Q: What does r²SCAN with independent particles and HSE06's gap, at long wavelengths give for Bi₁₂FeTa₃O₂₈ in P1 (gap: HSE06, wavelength: 589, thickness: 500)?
A: The independent-particle refractive index in the long-wavelength limit is 2.65 and the static birefringence Δn (IPA) is 0.092.

Task: estimate the r²SCAN with independent particles and HSE06's gap, at long wavelengths result for chalcopyrite MgSnP₂ (gap: HSE06, wavelength: 589, thickness: 500).
Answer: independent-particle refractive index in the long-wavelength limit 2.82 and static birefringence Δn (IPA) 0.033

Task: estimate the r²SCAN with independent particles and HSEsol's gap, at long wavelengths result for ThOTe in P4/nmm (gap: own, wavelength: 589, thickness: 500).
Answer: independent-particle refractive index in the long-wavelength limit 3.13 and static birefringence Δn (IPA) 0.207

Q: What does r²SCAN with independent particles and G0W0's gap, at long wavelengths give for LiCa₃Mg₅P₅S in P3m1 (gap: G0W0, wavelength: 589, thickness: 500)?
A: The independent-particle refractive index in the long-wavelength limit is 2.43 and the static birefringence Δn (IPA) is 0.027.